Calculated properties

Task: estimate the r2SCAN meta-GGA result for Bi2MgSnO6 (R3).
Answer: Fröhlich coupling constant α for electrons 2.34, polaronic binding energy of a conduction electron 134 meV, conduction-band polaron mass 1.2 m_0, Fröhlich electron-phonon coupling parameter for holes 5.11, Eb (hole polaron) 305 meV and average energy of the polar longitudinal-optic modes 55 meV

Q: What does r2SCAN meta-GGA give for HgSO4 (mercury(II) sulfate) (Pmn21)?
A: The Fröhlich coupling constant α for electrons is 2.60, the polaronic binding energy of a conduction electron is 98 meV, the conduction-band polaron mass is 0.64 m_0 and the average energy of the polar longitudinal-optic modes is 36 meV.

Task: estimate the r2SCAN meta-GGA result for LiSr3Be3(BO3)3F4 (R3m).
Answer: Fröhlich coupling constant α for electrons 3.35, polaronic binding energy of a conduction electron 198 meV, conduction-band polaron mass 1.2 m_0, Fröhlich electron-phonon coupling parameter for holes 6.22 and average energy of the polar longitudinal-optic modes 56 meV

Q: What does r2SCAN meta-GGA give for K3LiP2O7 (C2221)?
A: The Fröhlich coupling constant α for electrons is 3.65, the polaronic binding energy of a conduction electron is 172 meV, the conduction-band polaron mass is 1.2 m_0, the Fröhlich electron-phonon coupling parameter for holes is 15.0 and the average energy of the polar longitudinal-optic modes is 45 meV.